DFT results

| formula | space group | method | result |
|---|---|---|---|
| HoLu2N3 | P-3m1 | DFT (r2SCAN) | unit cell volume (Z = 1) 81.66 Å³ |
| hexagonal Co3Cu | P-6m2 | EAM (force field) | unit cell volume (Z = 1) 45.16 Å³ |
| tetragonal TaAu4 | I4/mmm | DFT (PBEsol) | unit cell volume (Z = 2) 170.1 Å³ |
| monoclinic AgPb2Br5 | C2/c | PET-OMat-S (machine-learned potential) | unit cell volume 986.4 Å³; number of atoms in the cell 32 |
| orthorhombic Ge2GaSb3Se8 | C222 | MACE-MPA-0 (machine-learned potential) | unit cell volume 714.5 Å³; number of atoms in the cell 28 |
| tetragonal Fe5Rh4Cu | P4/m | DFT (PBE) | unit cell volume 133.3 Å³; number of atoms in the cell 10; volume per atom 13.33 Å³ |
| hexagonal Ni7Al2Ga2 | P-6m2 | PET-OMat-S (machine-learned potential) | unit cell volume 135.9 Å³; number of atoms in the cell 11 |
| CsTlPbS2 | C2/m | r²SCAN+rVV10 | unit cell volume (20 atoms) 679.2 Å³; volume per atom 33.96 Å³ |